AlGeSe in #166 by r2SCAN+rVV10 -> cell volume (hexagonal axes) 433.4 Å³, number of atoms in the cell 18